Computed values

K3BAs2 (C2/c, No. 15), arsenic self-interstitial (As_i), in the growth that favours it most; r2SCAN+rVV10 with HSE06 band edges (remark: further charges may be stable); ΔHf (EF = E_VBM + Eg/2): 1.32 eV
InSiS3 (C2/m, No. 12), arsenic-for-sulfur substitution (As_S), site 4i at 0.43 0 0.74, in the growth that favours it most; r2SCAN+rVV10 with HSE06 band edges; ΔHf (EF = E_VBM + Eg/2): 1.03 eV
strontium thiocyanate (C2/c, No. 15), sulfur antisite on the nitrogen site (S_N), in equilibrium with the phases into which the crystal would decompose; r2SCAN with HSE06 band edges; ΔHf (EF = E_VBM + Eg/2): 2.06 eV
Cu3Ga3Te4Se2 (C2, No. 5), silicon-for-gallium substitution (Si_Ga), site 4c at 0.12 1.0 0.86, in the growth that favours it most; r2SCAN+rVV10 with HSE06 band edges; ΔHf (EF = E_VBM + Eg/2): 0.79 eV
Mg2In2Se5 (P-3m1, No. 164), vacancy on the magnesium sublattice (V_Mg), in the growth that favours it most; r2SCAN+rVV10 with HSE06 band edges; ΔHf (EF = E_VBM + Eg/2): 1.74 eV
Ta2Pt3Se8 (Pbam, No. 55), platinum self-interstitial (Pt_i), in the growth that favours it most; r2SCAN with HSE06 band edges; ΔHf (EF = E_VBM + Eg/2): 2.04 eV
BaWTeO5F2 (P21/c, No. 14), vacancy on the oxygen sublattice (V_O), site 4e at 0.29 0.51 0.41, in the growth that favours it most; r2SCAN with HSE06 band edges (remark: further charges may be stable); ΔHf (EF = E_VBM + Eg/2): 1.00 eV
Cd4SeS3 (Pmn21, No. 31), vacancy on the sulfur sublattice (V_S), site 4b at 0.25 0.33 0.11, in the growth that favours it most; r2SCAN+rVV10 with HSE06 band edges (remark: further charges may be stable); ΔHf (EF = E_VBM + Eg/2): 1.23 eV